Simulation summary

r2SCAN predicts that CrLiS$_4$Sn in Imma has a Cr-projected spin moment magnitude from a calculation with spin-orbit coupling of 2.75 Bohr magnetons.
r2SCAN+rVV10 predicts that Cl$_5$O$_2$Pa$_2$ in Cmmm has a Pa-projected spin moment magnitude from a calculation with spin-orbit coupling of 0.34 Bohr magnetons.
r2SCAN+rVV10 predicts that Fr$_2$Np$_2$S$_5$ in Cmce has a Np-projected spin moment magnitude from a calculation with spin-orbit coupling of 2.80 Bohr magnetons and a spin contribution to the total magnetic moment with SOC of 5.74 μB per formula unit.
r2SCAN predicts that CsO$_7$PaV$_2$ in P4/mmm has a V-projected spin moment magnitude from a calculation with spin-orbit coupling of 0.62 Bohr magnetons.
r2SCAN+rVV10 gives Ca$_3$Sb$_3$Yb in Cc an Yb-projected spin moment magnitude from a calculation with spin-orbit coupling of 0.31 Bohr magnetons.
r2SCAN+U gives F$_8$Tl$_3$U in I4/mmm a U-projected spin moment magnitude from a calculation with spin-orbit coupling of 0.81 Bohr magnetons and a spin contribution to the total magnetic moment with SOC of 0.93 μB per formula unit.
r2SCAN+U gives GaIrMnO$_6$ in C2/c a Mn-projected spin moment magnitude from a calculation with spin-orbit coupling of 3.32 Bohr magnetons and an Ir-projected spin moment magnitude from a calculation with spin-orbit coupling of 0.79 Bohr magnetons.
r2SCAN gives FePt3 in Pmmm a Fe-projected spin moment magnitude from a calculation with spin-orbit coupling of 3.42 Bohr magnetons and a spin contribution to the total magnetic moment with SOC of 4.19 μB per formula unit.
r2SCAN gives Ca$_3$N$_4$Np in I4/mmm a Np-projected spin moment magnitude from a calculation with spin-orbit coupling of 0.98 Bohr magnetons.
r2SCAN gives Sc3CoIr2Sn3 in P-62m a Co-projected spin moment magnitude from a calculation with spin-orbit coupling of 0.85 Bohr magnetons.
r2SCAN+U gives ClI$_5$NpRb$_2$ in I4mm a Np-projected spin moment magnitude from a calculation with spin-orbit coupling of 2.82 Bohr magnetons.
r2SCAN+U gives HfMn$_2$O$_6$Ti in R3 a Mn-projected spin moment magnitude from a calculation with spin-orbit coupling of 4.16 Bohr magnetons.